formula  symmetry  method  remark  result
Rh5Ni4  I4/mmm  HSE06 hybrid DFT  -  total magnetic moment per formula unit 9.52 μB
Cu2ZnSiO4  P-3m1  DFT (PBE)  -  total spin moment 0.00 μB per formula unit
CaZn2As2  P-3m1  r2SCAN+rVV10  -  total spin moment 0.00 μB/formula unit
FeIrSe4  P21/c  r2SCAN meta-GGA  -  total magnetic moment 0.00 μB/formula unit
Pd11AgSn2Te4  P4mm  r2SCAN meta-GGA  -  total magnetic moment per formula unit 0.00 μB
Zn3MnVN4  Cm  r2SCAN meta-GGA  -  net magnetic moment 0.00 μB/formula unit
Hf2AgN  Cmcm  HSE06 hybrid DFT  -  net magnetic moment 0.00 μB per formula unit
Sr2Mg12Mn4Rh9Pd8  P-3m1  r2SCAN+rVV10  -  magnetic moment 0.00 μB/formula unit
manganese selenite  Pnma  DFT (PBEsol)  not the ground state  net moment 5.0 μB/formula unit
TiMnTe4  P-3m1  vdW-DF-cx  -  magnetic moment 2.85 μB/formula unit
scandia  C2/c  DFT (PBE)  -  M_tot 0.00 μB per formula unit
Pd6Te  R-3m  r2SCAN+rVV10  -  total magnetization per formula unit 0.00 μB
Sc6Fe3Zn3B2C  C2/m  GAM  another spin order may be lower  total magnetic moment 2.04 μB per formula unit
Sm3AuSnS7  P63  r2SCAN meta-GGA  4f moments left out  total magnetic moment per formula unit 0.00 μB
bismuth(III) selenide  P-3m1  HSE06+D3  -  total spin moment 0.00 μB/formula unit
AgCu2F4  C2/c  r2SCAN meta-GGA  -  magnetic moment per formula unit 1.00 μB
Sr7MnRh8Te8O48  C2  r2SCAN meta-GGA  the magnetic order is undecided  magnetic moment per formula unit 3.00 μB
EuCoO3  Pnma  r2SCAN meta-GGA  -  total spin moment 8.00 μB per formula unit
La3ScSi2  Immm  r2SCAN meta-GGA  -  magnetic moment 2.0 μB per formula unit
BiCuP2Se6  P-31c  r2SCAN+rVV10  -  total magnetic moment 0.00 μB/formula unit
Mn2Si2O7  Cm  r2SCAN+U  -  M_tot 0.00 μB per formula unit
Ag2TlVF7  Imma  PBE+U  another spin order may be lower  net moment per formula unit 1.33 μB
Cs2NiF4  I4/mmm  DFT-LDA  -  net moment 0.00 μB/formula unit
La5AsS4  I4/mmm  DFT (PBEsol)  -  total magnetic moment 0.00 μB/formula unit
Cr8InGa  P4/m  r2SCAN meta-GGA  -  M_tot 0.04 μB per formula unit
Mg2SeS  R3m  HSE06+D3  -  net moment per formula unit 0.00 μB
V4Se5S4I4  P4/nmm  r2SCAN+D4  -  total magnetic moment 0.00 μB/formula unit
NaBVO4  I-4  r2SCAN+D3(BJ)  another spin order may be lower  total spin moment 1.00 μB per formula unit
Ni6Ir2Ge  P-1  r2SCAN meta-GGA  -  net magnetic moment 3.59 μB per formula unit
NbMn2C2  P-3  DFT (PBEsol)  -  magnetic moment 1.01 μB/formula unit
Mn9Pd10Ge8  Cm  r2SCAN meta-GGA  -  total magnetic moment 25.50 μB per formula unit
Sc9Hf11C4N16  C2/m  r2SCAN meta-GGA  -  magnetic moment 0.00 μB per formula unit